{"compound": "tetragonal PdRhMg2", "space_group": "P4/mmm", "method": "r²SCAN", "interband ε2 (3 eV)": 9.2, "interband ε2 (5 eV)": 5.0}